Simulation summary

## amorphous Ge26As15Se59
r2SCAN+rVV10 results
remark: a learned potential made the glass
optical dielectric constant: 7.39
static relative permittivity: 10.4

## a-La₀.₄₇Hf₀.₃Al₀.₂₃Ox
r2SCAN+rVV10 results
remark: a learned potential made the glass
optical dielectric constant: 3.96
static relative permittivity: 20.8

## amorphous barium-titanium-oxygen (20 at.% Ba, 20 at.% Ti and 60 at.% O)
r2SCAN+rVV10 results
remark: a learned potential made the glass
optical dielectric constant: 3.68
static relative permittivity: 15.7

## a-Ta₀.₆₈Nb₀.₁₈Al₀.₁₄Ox
r2SCAN+rVV10 results
remark: a learned potential made the glass
optical dielectric constant: 4.27
static relative permittivity: 20.9

## amorphous Hf60Al40 oxynitride with 50% N
r2SCAN+rVV10 results
remark: a learned potential made the glass
optical dielectric constant: 5.18
static relative permittivity: 19.7

## a-Zr₀.₆₈Hf₀.₁₆Y₀.₁₆Ox
r2SCAN+rVV10 results
remark: a learned potential made the glass
optical dielectric constant: 4.49
static relative permittivity: 22.6

## amorphous indium zinc oxide (In₀.₉₁Zn₀.₀₉O₁.₄₅₅)
r2SCAN+rVV10 results
remark: a learned potential made the glass
optical dielectric constant: 4.56
static relative permittivity: 16.0

## amorphous Ga19Ge14Te67
r2SCAN+rVV10 results
remark: a learned potential made the glass
optical dielectric constant: 13.6
static relative permittivity: 27.9

## a-Si₀.₅₅K₀.₃P₀.₁₅Ox
r2SCAN+rVV10 results
remark: a learned potential made the glass
optical dielectric constant: 2.21
static relative permittivity: 5.75

## amorphous Si82Al18 oxynitride with 23% N
r2SCAN+rVV10 results
remark: a learned potential made the glass
optical dielectric constant: 2.64
static relative permittivity: 5.54

## amorphous hafnium lanthanum aluminum zirconium oxynitride (Hf₀.₃₇La₀.₃₁Al₀.₂₅Zr₀.₀₇O₁.₂₀₉N₀.₃₄₁)
r2SCAN+rVV10 results
remark: a learned potential made the glass
optical dielectric constant: 4.55
static relative permittivity: 20.8

## amorphous B59P23Al18 oxide
r2SCAN+rVV10 results
remark: a learned potential made the glass
optical dielectric constant: 2.23
static relative permittivity: 4.21

## amorphous Si76Zr15Al9 oxide
r2SCAN+rVV10 results
remark: a learned potential made the glass; the cells have voids
optical dielectric constant: 2.46
static relative permittivity: 5.24

## amorphous aluminum silicon oxynitride (Al₀.₅Si₀.₅O₀.₉₆₈N₀.₅₂₁)
r2SCAN+rVV10 results
remark: a learned potential made the glass
optical dielectric constant: 3.10
static relative permittivity: 7.93

## amorphous aluminum hafnium silicon oxynitride (Al₀.₅₆Hf₀.₃₃Si₀.₁₁O₀.₆₈₈N₀.₆₈₈)
r2SCAN+rVV10 results
remark: a learned potential made the glass
optical dielectric constant: 4.28
static relative permittivity: 14.1

## a-Si₀.₅Al₀.₃₇Mg₀.₁₃Ox
r2SCAN+rVV10 results
remark: a learned potential made the glass
optical dielectric constant: 2.45
static relative permittivity: 5.70